Calculated properties

At the r2SCAN + SOC level, positive charge carriers (holes) in uranium difluoride dioxide (UO2F2) (space group R-3m) shows a Seebeck coefficient at 600 K (doping 1e+18 per cm³) of 752 μV/K, a Seebeck coefficient at 600 K (doping 1e+19 per cm³) of 554 μV/K, a Seebeck coefficient at 600 K (doping 1e+20 per cm³) of 357 μV/K and a Seebeck coefficient at 600 K (doping 1e+21 per cm³) of 171 μV/K. According to HSE06 + SOC, positive charge carriers (holes) in RuAsP (space group Pmn21) has a Seebeck coefficient at 600 K (doping 1e+18 per cm³) of 681 μV/K, a Seebeck coefficient at 600 K (doping 1e+19 per cm³) of 484 μV/K, a Seebeck coefficient at 600 K (doping 1e+20 per cm³) of 293 μV/K and a Seebeck coefficient at 600 K (doping 1e+21 per cm³) of 132 μV/K. At the HSE06 + SOC level, conduction electrons in TiSnO4 (space group Cmmm) shows a Seebeck coefficient at 600 K (doping 1e+18 per cm³) of -535 μV/K, a Seebeck coefficient at 600 K (doping 1e+19 per cm³) of -339 μV/K, a Seebeck coefficient at 600 K (doping 1e+20 per cm³) of -159 μV/K and a Seebeck coefficient at 600 K (doping 1e+21 per cm³) of -53 μV/K. At the r2SCAN + SOC level, conduction electrons in epsilon-indium(II) selenide (space group P-6m2) shows a Seebeck coefficient at 600 K (doping 1e+18 per cm³) of -318 μV/K, a Seebeck coefficient at 600 K (doping 1e+19 per cm³) of -142 μV/K and a Seebeck coefficient at 600 K (doping 1e+20 per cm³) of -46 μV/K. At the HSE06 + SOC level, electrons in La2GaN3 (space group C2/c) shows a Seebeck coefficient at 600 K (doping 1e+18 per cm³) of -642 μV/K, a Seebeck coefficient at 600 K (doping 1e+19 per cm³) of -445 μV/K, a Seebeck coefficient at 600 K (doping 1e+20 per cm³) of -256 μV/K and a Seebeck coefficient at 600 K (doping 1e+21 per cm³) of -102 μV/K. At the HSE06 + SOC level, conduction electrons in ordered Cd0.8Zn0.2S (space group R3m) shows a Seebeck coefficient at 600 K (doping 1e+18 per cm³) of -364 μV/K, a Seebeck coefficient at 600 K (doping 1e+19 per cm³) of -178 μV/K and a Seebeck coefficient at 600 K (doping 1e+20 per cm³) of -57 μV/K. According to r2SCAN + SOC, positive charge carriers (holes) in stannite CZGeSe (remark: The undoped crystal's own electrons and holes change the coefficient by 10 μV/K or more up to 10¹⁹ per cm³ at 300 K, up to 10²⁰ at 600 K and up to 10²⁰ at 900 K, and the second set's often at heavier doping and lower temperature too. Those values, of which some even have their sign reversed, hang on the gap, and on giving electrons and holes the same relaxation time. r2SCAN usually makes a gap too narrow. HSE06 gives these bands a gap of 0.73 eV) has a Seebeck coefficient at 600 K (doping 1e+18 per cm³) of -78 μV/K, a Seebeck coefficient at 600 K (doping 1e+19 per cm³) of 86 μV/K, a Seebeck coefficient at 600 K (doping 1e+20 per cm³) of 241 μV/K and a Seebeck coefficient at 600 K (doping 1e+21 per cm³) of 111 μV/K. According to HSE06 + SOC, positive charge carriers (holes) in Sr2HfS4 (space group Pbam) has a Seebeck coefficient at 600 K (doping 1e+18 per cm³) of 576 μV/K, a Seebeck coefficient at 600 K (doping 1e+19 per cm³) of 380 μV/K, a Seebeck coefficient at 600 K (doping 1e+20 per cm³) of 201 μV/K and a Seebeck coefficient at 600 K (doping 1e+21 per cm³) of 79 μV/K. According to r2SCAN + SOC, conduction electrons in Y2SiO4Se (space group Pbcm) has a Seebeck coefficient at 600 K (doping 1e+18 per cm³) of -705 μV/K, a Seebeck coefficient at 600 K (doping 1e+19 per cm³) of -507 μV/K, a Seebeck coefficient at 600 K (doping 1e+20 per cm³) of -312 μV/K and a Seebeck coefficient at 600 K (doping 1e+21 per cm³) of -136 μV/K. According to r2SCAN + SOC, positive charge carriers (holes) in ordered Cd0.25Zn0.75O (space group P3m1) (remark: The undoped crystal's own electrons and holes change the coefficient by 10 μV/K or more up to 10¹⁸ per cm³ at 600 K and up to 10¹⁹ at 900 K, and the second set's often at heavier doping and lower temperature too. Those values, of which some even have their sign reversed, hang on the gap, and on giving electrons and holes the same relaxation time. r2SCAN usually makes a gap too narrow. HSE06 gives these bands a gap of 1.70 eV) has a Seebeck coefficient at 600 K (doping 1e+18 per cm³) of 304 μV/K, a Seebeck coefficient at 600 K (doping 1e+19 per cm³) of 528 μV/K, a Seebeck coefficient at 600 K (doping 1e+20 per cm³) of 337 μV/K and a Seebeck coefficient at 600 K (doping 1e+21 per cm³) of 146 μV/K. At the HSE06 + SOC level, conduction electrons in Pd3Bi2S2 (space group C2/m) shows a Seebeck coefficient at 600 K (doping 1e+18 per cm³) of -9 μV/K, a Seebeck coefficient at 600 K (doping 1e+19 per cm³) of -9 μV/K, a Seebeck coefficient at 600 K (doping 1e+20 per cm³) of -9 μV/K and a Seebeck coefficient at 600 K (doping 1e+21 per cm³) of -5 μV/K. According to r2SCAN + SOC, conduction electrons in zircon-type tantalum orthoborate has a Seebeck coefficient at 600 K (doping 1e+18 per cm³) of -845 μV/K, a Seebeck coefficient at 600 K (doping 1e+19 per cm³) of -647 μV/K, a Seebeck coefficient at 600 K (doping 1e+20 per cm³) of -448 μV/K and a Seebeck coefficient at 600 K (doping 1e+21 per cm³) of -249 μV/K. At the r2SCAN + SOC level, conduction electrons in tetragonal lead(II) titanate (space group P4mm) shows a Seebeck coefficient at 600 K (doping 1e+18 per cm³) of -670 μV/K, a Seebeck coefficient at 600 K (doping 1e+19 per cm³) of -471 μV/K, a Seebeck coefficient at 600 K (doping 1e+20 per cm³) of -273 μV/K and a Seebeck coefficient at 600 K (doping 1e+21 per cm³) of -87 μV/K. At the r2SCAN + SOC level, positive charge carriers (holes) in ilmenite silver bismuthate (remark: The undoped crystal's own electrons and holes change the coefficient by 10 μV/K or more up to 10²¹ per cm³ at 300 K, up to 10²¹ at 600 K and up to 10²¹ at 900 K, and the second set's often at heavier doping and lower temperature too. Those values, of which some even have their sign reversed, hang on the overlap, and on giving electrons and holes the same relaxation time. r2SCAN can close a real gap. HSE06 gives these bands no gap) shows a Seebeck coefficient at 600 K (doping 1e+18 per cm³) of -43 μV/K, a Seebeck coefficient at 600 K (doping 1e+19 per cm³) of -43 μV/K, a Seebeck coefficient at 600 K (doping 1e+20 per cm³) of -41 μV/K and a Seebeck coefficient at 600 K (doping 1e+21 per cm³) of -8 μV/K. According to HSE06 + SOC, conduction electrons in Sr3SiO (space group Pnma) has a Seebeck coefficient at 600 K (doping 1e+18 per cm³) of -476 μV/K, a Seebeck coefficient at 600 K (doping 1e+19 per cm³) of -287 μV/K and a Seebeck coefficient at 600 K (doping 1e+20 per cm³) of -129 μV/K. According to HSE06 + SOC, positive charge carriers (holes) in ordered Hg0.25Zn0.75Se (space group Pmn21) has a Seebeck coefficient at 600 K (doping 1e+18 per cm³) of 580 μV/K, a Seebeck coefficient at 600 K (doping 1e+19 per cm³) of 384 μV/K, a Seebeck coefficient at 600 K (doping 1e+20 per cm³) of 205 μV/K and a Seebeck coefficient at 600 K (doping 1e+21 per cm³) of 75 μV/K. According to r2SCAN + SOC, conduction electrons in Y2Te4O11 (space group C2/c) has a Seebeck coefficient at 600 K (doping 1e+18 per cm³) of -750 μV/K, a Seebeck coefficient at 600 K (doping 1e+19 per cm³) of -551 μV/K, a Seebeck coefficient at 600 K (doping 1e+20 per cm³) of -354 μV/K and a Seebeck coefficient at 600 K (doping 1e+21 per cm³) of -160 μV/K. According to HSE06 + SOC, positive charge carriers (holes) in ordered SiSe0.5S1.5 (space group Cm) has a Seebeck coefficient at 600 K (doping 1e+18 per cm³) of 712 μV/K, a Seebeck coefficient at 600 K (doping 1e+19 per cm³) of 514 μV/K, a Seebeck coefficient at 600 K (doping 1e+20 per cm³) of 316 μV/K and a Seebeck coefficient at 600 K (doping 1e+21 per cm³) of 127 μV/K. According to r2SCAN + SOC, electrons in BaTeS2 (space group Imm2) (remark: The undoped crystal's own electrons and holes change the coefficient by 10 μV/K or more up to 10¹⁸ per cm³ at 900 K, and the second set's often at heavier doping and lower temperature too. Those values hang on the gap, and on giving electrons and holes the same relaxation time. r2SCAN usually makes a gap too narrow. HSE06 gives these bands a gap of 1.64 eV) has a Seebeck coefficient at 600 K (doping 1e+18 per cm³) of -664 μV/K, a Seebeck coefficient at 600 K (doping 1e+19 per cm³) of -466 μV/K, a Seebeck coefficient at 600 K (doping 1e+20 per cm³) of -275 μV/K and a Seebeck coefficient at 600 K (doping 1e+21 per cm³) of -120 μV/K. At the r2SCAN + SOC level, conduction electrons in Ba5Ta4O15 (space group P-3m1) shows a Seebeck coefficient at 600 K (doping 1e+18 per cm³) of -642 μV/K, a Seebeck coefficient at 600 K (doping 1e+19 per cm³) of -444 μV/K, a Seebeck coefficient at 600 K (doping 1e+20 per cm³) of -254 μV/K and a Seebeck coefficient at 600 K (doping 1e+21 per cm³) of -114 μV/K. According to HSE06 + SOC, positive charge carriers (holes) in YZn3N3 (space group P63/mmc) has a Seebeck coefficient at 600 K (doping 1e+18 per cm³) of 641 μV/K, a Seebeck coefficient at 600 K (doping 1e+19 per cm³) of 443 μV/K, a Seebeck coefficient at 600 K (doping 1e+20 per cm³) of 249 μV/K and a Seebeck coefficient at 600 K (doping 1e+21 per cm³) of 75 μV/K. According to r2SCAN + SOC, holes in Ba2GeO2S2 (space group P21/m) has a Seebeck coefficient at 600 K (doping 1e+18 per cm³) of 688 μV/K, a Seebeck coefficient at 600 K (doping 1e+19 per cm³) of 490 μV/K, a Seebeck coefficient at 600 K (doping 1e+20 per cm³) of 291 μV/K and a Seebeck coefficient at 600 K (doping 1e+21 per cm³) of 95 μV/K. According to HSE06 + SOC, conduction electrons in ordered GeSe1.5S0.5 (space group Cm) has a Seebeck coefficient at 600 K (doping 1e+18 per cm³) of -498 μV/K, a Seebeck coefficient at 600 K (doping 1e+19 per cm³) of -302 μV/K and a Seebeck coefficient at 600 K (doping 1e+20 per cm³) of -129 μV/K. At the HSE06 + SOC level, holes in HfTiO4 (space group Cmmm) shows a Seebeck coefficient at 600 K (doping 1e+18 per cm³) of 665 μV/K, a Seebeck coefficient at 600 K (doping 1e+19 per cm³) of 467 μV/K, a Seebeck coefficient at 600 K (doping 1e+20 per cm³) of 272 μV/K and a Seebeck coefficient at 600 K (doping 1e+21 per cm³) of 105 μV/K.